First-principles data

BaPt4B [P6/mmm] | r2SCAN | interband contribution to ε_2 at 3 eV 13 | interband contribution to ε_2 at 5 eV 6.3
VIr [Cmcm, no. 63] | r2SCAN | interband contribution to ε_2 at 0.5 eV 30 | interband contribution to ε_2 at 0.75 eV 45 | interband contribution to ε_2 at 1 eV 43 | interband contribution to ε_2 at 1.25 eV 46 | interband contribution to ε_2 at 1.5 eV 51 | interband contribution to ε_2 at 2 eV 45
SrPt2ZnAl [I-4m2, no. 119] | r2SCAN | interband contribution to ε_2 at 0.5 eV 51 | interband contribution to ε_2 at 0.75 eV 36 | interband contribution to ε_2 at 1 eV 25 | interband contribution to ε_2 at 1.25 eV 23 | interband contribution to ε_2 at 1.5 eV 19 | interband contribution to ε_2 at 2 eV 14
Mn3NiAl4 [P4/mmm, no. 123] | r2SCAN | interband contribution to ε_2 at 3 eV 13 | interband contribution to ε_2 at 5 eV 8.9
PtHg4 [Im-3m, no. 229] | r2SCAN | interband contribution to ε_2 at 0.5 eV 5.0 | interband contribution to ε_2 at 0.75 eV 16 | interband contribution to ε_2 at 1 eV 28 | interband contribution to ε_2 at 1.25 eV 35 | interband contribution to ε_2 at 1.5 eV 37 | interband contribution to ε_2 at 2 eV 23
Sr2Pt2Ag [C2/c, no. 15] | r2SCAN | interband contribution to ε_2 at 3 eV 9.0 | interband contribution to ε_2 at 5 eV 6.7
Nb12Al3Sn [Pmmm, no. 47] | r2SCAN | interband contribution to ε_2 at 0.5 eV 114 | interband contribution to ε_2 at 0.75 eV 60 | interband contribution to ε_2 at 1 eV 35 | interband contribution to ε_2 at 1.25 eV 36 | interband contribution to ε_2 at 1.5 eV 29 | interband contribution to ε_2 at 2 eV 27
Ni3Cu [P-6m2, no. 187] | r2SCAN | interband contribution to ε_2 at 3 eV 10 | interband contribution to ε_2 at 5 eV 4.2
Ba2Pd6GeB [R-3m, no. 166] | r2SCAN | interband contribution to ε_2 at 3 eV 9.4 | interband contribution to ε_2 at 5 eV 5.8
Ca2Cu2Ag [C2/c, no. 15] | r2SCAN | interband contribution to ε_2 at 3 eV 4.9 | interband contribution to ε_2 at 5 eV 3.4
Mg3Rh2PtIn3 [P-62m, no. 189] | r2SCAN | interband contribution to ε_2 at 3 eV 13 | interband contribution to ε_2 at 5 eV 7.6
Am2O2Se [P-3m1, no. 164] | r2SCAN | interband contribution to ε_2 at 3 eV 2.2 | interband contribution to ε_2 at 5 eV 5.4
Zr2Au6Zn [C2/m] | r2SCAN | interband contribution to ε_2 at 3 eV 15 | interband contribution to ε_2 at 5 eV 11
ordered Rb0.5Na0.5AlSi [P4mm, no. 99] | r2SCAN | interband contribution to ε_2 at 0.5 eV 0.56 | interband contribution to ε_2 at 0.75 eV 3.2 | interband contribution to ε_2 at 1 eV 1.9 | interband contribution to ε_2 at 1.25 eV 1.8 | interband contribution to ε_2 at 1.5 eV 2.8 | interband contribution to ε_2 at 2 eV 10
Co4Al5Si [C2/m, no. 12] | r2SCAN | interband contribution to ε_2 at 0.5 eV 60 | interband contribution to ε_2 at 0.75 eV 37 | interband contribution to ε_2 at 1 eV 32 | interband contribution to ε_2 at 1.25 eV 24 | interband contribution to ε_2 at 1.5 eV 17 | interband contribution to ε_2 at 2 eV 10
YCoAl4 [Cmcm, no. 63] | r2SCAN | interband contribution to ε_2 at 3 eV 18 | interband contribution to ε_2 at 5 eV 8.9